Simulation summary

Na₂CaHfS₄ in P2/m; r²SCAN; conventional cell volume 171.8 Å³; number of formula units Z 1; volume per atom 21.48 Å³
Ni₂AgCu₃ in Pm; MACE-MPA-0 (machine-learned potential); conventional cell volume (6 atoms) 75.67 Å³
CaY₇SbSi₃O₂₀ in P1; r²SCAN; conventional cell volume 438.7 Å³; number of atoms in the cell 32
SiSn in P-3m1; HSE06; conventional cell volume 215.9 Å³; number of formula units Z 4; volume per atom 26.98 Å³
OsPdAs in F-43m; PET-OMat-S (machine-learned potential); conventional cell volume (Z = 4) 195.9 Å³; volume per atom 16.32 Å³
bridgmanite (MgSiO₃) in Pnma; r²SCAN+D3(BJ)-ATM; conventional cell volume (Z = 4) 161.4 Å³; volume per atom 8.072 Å³
MnPd₂Pt₅ in I4/mmm; r²SCAN; conventional cell volume (16 atoms) 240.5 Å³
TlIO3 in R3m; r²SCAN; conventional cell volume (hexagonal axes) 278.4 Å³; number of formula units Z 3; volume per atom 18.56 Å³
ordered LiBa₀.₅Ca₀.₅Sb₀.₅As₀.₅ in C2/m; r²SCAN; conventional cell volume 619.1 Å³; number of atoms in the cell 24
Mg2NiCu3 in R-3m; EAM (force field); conventional cell volume (hexagonal axes) 272.0 Å³; number of formula units Z 3
Ti₂NP in P6₃/mmc; MS2; conventional cell volume 97.11 Å³; number of atoms in the cell 8
CaNi3Mn4O8 in R-3m; r²SCAN; conventional cell volume (hexagonal axes, 48 atoms) 498.2 Å³
orthorhombic La₂CuO₄; r²SCAN; conventional cell volume 381.4 Å³; number of atoms in the cell 28; volume per atom 13.62 Å³
Ti₄AuAg in P4/mmm; EAM (force field) (remark: doubtful: it relaxed to a cell whose proportions differ from the given one's by over 8%); conventional cell volume 107.7 Å³; number of atoms in the cell 6
cubic Na₂MoO₄; B3LYP; conventional cell volume (Z = 8) 771.1 Å³
RbAg₃Te₂ in C2/m; r²SCAN+rVV10; conventional cell volume (Z = 4) 673.7 Å³
OsTa₄VO₃ in Amm2; GGA-PBE; conventional cell volume (36 atoms) 488.2 Å³
Ru₂Rh in R32; r²SCAN; conventional cell volume (hexagonal axes) 243.8 Å³; number of formula units Z 6; volume per atom 13.55 Å³
Na₃RhF₆ in P2₁/c; r²SCAN; conventional cell volume 249.8 Å³; number of atoms in the cell 20
CaNi2Ga3 in Cmcm; r²SCAN; conventional cell volume 387.6 Å³; number of formula units Z 4
Na₃H₆AsO₇ in R3; MACE-MPA-0 (machine-learned potential); conventional cell volume (hexagonal axes, 51 atoms) 510.7 Å³; volume per atom 10.01 Å³
Hf₂MoO₆ in P-1; r²SCAN+U; conventional cell volume (Z = 1) 100.6 Å³
PbSiCSn in P3m1; LDA; conventional cell volume 228.3 Å³; number of formula units Z 3; volume per atom 19.03 Å³
ZrHf2C3 in Immm; PET-OMAD-S (machine-learned potential); conventional cell volume 148.9 Å³; number of atoms in the cell 12
zinc-blende ZnSe in F-43m; Stillinger-Weber (force field); conventional cell volume 182.2 Å³; number of formula units Z 4
IrCoNiPdSi₈ in R3m; GGA-PBE; conventional cell volume (hexagonal axes, 36 atoms) 521.1 Å³
Zn3CoN in P4/mmm; r²SCAN; conventional cell volume 62.23 Å³; number of atoms in the cell 5; volume per atom 12.45 Å³
Sc₆BiAs₂Se₃ in C2/m; r²SCAN+SOC; conventional cell volume (24 atoms) 515.7 Å³
Chevrel-phase TlMo₆S₈; r²SCAN; conventional cell volume (hexagonal axes) 887.4 Å³; number of formula units Z 3
TaSnSe₂ in P6₃/mmc; AM05; conventional cell volume 182.9 Å³; number of atoms in the cell 8
PdCrO₄ in Cmmm; GGA-PBEsol; conventional cell volume (Z = 2) 118.7 Å³
MgHfO₃ in R-3; r²SCAN+rVV10; conventional cell volume (hexagonal axes) 341.1 Å³; number of formula units Z 6